DFT results

- K3CuF7 in P4/mbm: r2SCAN average net Bader charge per K atom 0.91 e, average net Bader charge per Cu atom 1.81 e, average net Bader charge per F atom -0.65 e